Computed values

compound	space group	case	experiment	method	electronic heat capacity coefficient γ [mJ/(mol K²)]
RhCo3	#123	(110) surface plane, thickness t = 5.4 Å	-	PBEsol+DMFT	81.48
VTaP2	P-3m1	on the lattice of VWP2	-	PBEsol+DMFT	6.132
ZrTi2Fe3	#123	(110) surface plane, thickness t = 4.2 Å	-	PBEsol+DMFT	42.420
PrNiC2	Amm2	-	-	PBEsol+DMFT	4.932
ordered Hf0.5Ti0.5B2	#191	-	-	PBEsol+DMFT	0.858
Ti4IrCo	#123	shear strain of +2.4% between the [100] and [001] directions	-	PBEsol+DMFT	10.560
Mn5Co	#65	-	-	PBEsol+DMFT	45.582
B19 VPt	-	-	-	PBEsol+DMFT	6.482
WNbSi	#59	-	-	PBEsol+DMFT	4.005
BaIrRhO6	P312	+1% uniaxial strain along [0001]	-	PBEsol+DMFT	8.127
MoP2	Cmc21	-	-	PBEsol+DMFT	1.425
Rh3Ni	#166	lattice parameters set to Co3Ni values	-	PBEsol+DMFT	16.336
YFeB	#129	(100) surface plane, thickness t = 3.5 Å	-	PBEsol+DMFT	7.458
L12 NbRu3	-	+2.4% [110] uniaxial strain, lateral dimensions fixed	-	PBEsol+DMFT	13.248
ordered Hf0.2Ti0.8N	#139	-	-	PBEsol+DMFT	2.328
TiFeNiAl	#216	-	-	PBEsol+DMFT	14.024
RhAg3Pd2	#123	-	-	PBEsol+DMFT	22.656
CuAu-type NbIr	-	-1.6% equibiaxial strain in (110)	-	PBEsol+DMFT	3.968
CrV2WN4	P-6m2	-1.5% uniaxial strain along [0001]	-	PBEsol+DMFT	16.128
Ti4CoCu8Al3	#123	under 8 GPa pressure	-	PBEsol+DMFT	56.74
Cr2CP2	#166	-	-	PBEsol+DMFT	14.910
Fe6PtNi	#225	+2.25% equibiaxial strain in (110)	-	PBEsol+DMFT	169.60
Mn2Ga2AlIn	#8	-	-	PBEsol+DMFT	65.76
Nb4Rh	#87	-	-	PBEsol+DMFT	8.825
Ni3Ge	#139	(100) surface plane, thickness t = 3.6 Å	-	PBEsol+DMFT	21.476
V3Si5C8	#156	lattice parameters set to Ta3Si5C8 values	-	PBEsol+DMFT	23.81
Zn2GeVP4	#82	-	-	PBEsol+DMFT	23.568
Ta3TiV2N6	P-6	-	-	PBEsol+DMFT	7.34
TaRu2In	#123	(110) surface plane, thickness t = 4.5 Å	-	PBEsol+DMFT	12.140
YCo3B2	#191	under 20 GPa pressure	YCo3B2 (P6/mmm) at ambient pressure: Sommerfeld coefficient = 13.92 mJ/(mol K²) (specific heat)	PBEsol+DMFT	8.130
ScCo3Al2	P4/mmm	-	-	PBEsol+DMFT	7.992
Ir3PtNi2	#156	-	-	PBEsol+DMFT	41.268